Computed values

BaMgBr4 (No. 88); r2SCAN+rVV10; electron mass (in the ab plane): 0.33 m_e; electron mass (along c): 0.37 m_e
LiMn2F6 (C2); r2SCAN+U; electron mass (at 19° from [10−1]): 5.5 m_e; electron mass (along b): 9.2 m_e; electron mass (at 6° from [101]): 49 m_e